Computed values

rhombohedral AlInO3 in No. 161 by DFT-PBEsol => conventional cell volume (hexagonal axes, Z = 6) 306.1 Å³
rhombohedral Fe2Ni2Ru in No. 166 by DFT-PBEsol => unit cell volume (hexagonal axes) 170.3 Å³, number of formula units Z 3, volume per atom 11.35 Å³
monoclinic Al3Ba2In in No. 8 by HSEsol => unit cell volume 329.6 Å³, number of atoms in the cell 12
rhombohedral CdHgS5Zn3 in No. 160 by DFT-PBEsol => unit cell volume (hexagonal axes) 644.1 Å³, number of formula units Z 3
CrThF6 in P2/c by r2SCAN+rVV10 => conventional cell volume (16 atoms) 234.1 Å³
orthorhombic O2Si in No. 70 by MACE-MPA-0 (machine-learned potential) => unit cell volume (48 atoms) 672.7 Å³
cubic Cu2ZnZr in No. 225 by WC => unit cell volume (Z = 4) 227.3 Å³, volume per atom 14.21 Å³
SrInZn2Ga in Imm2 by DFT-PBEsol => volume of the unit cell (10 atoms) 212.9 Å³
hexagonal FeY8 in No. 189 by SevenNet-l3i5 (machine-learned potential) => conventional cell volume 267.5 Å³, number of formula units Z 1, volume per atom 29.72 Å³
triclinic Ca2CrP3 in No. 2 by DFT-r2SCAN => cell volume (12 atoms) 245.7 Å³
orthorhombic FGaSe in No. 58 by HSE06+D3 => unit cell volume (12 atoms) 239.4 Å³
wurtzite MgS by DFT-PBE => conventional cell volume 92.41 Å³, number of formula units Z 2, volume per atom 23.10 Å³
tetragonal AgRe2Ti3 in No. 123 by r2SCAN+rVV10 => unit-cell volume 93.90 Å³, number of formula units Z 1, volume per atom 15.65 Å³
rhombohedral CaGaGeTe2Y in No. 166 by r2SCAN+rVV10 => volume of the unit cell (hexagonal axes) 1020 Å³, number of atoms in the cell 36
hexagonal Cs2O12TeW3 in No. 173 by BEEF-vdW => unit-cell volume (Z = 2) 625.0 Å³
tetragonal CuGaTi2 in No. 123 by DFT-PBEsol => unit-cell volume (4 atoms) 57.64 Å³, volume per atom 14.41 Å³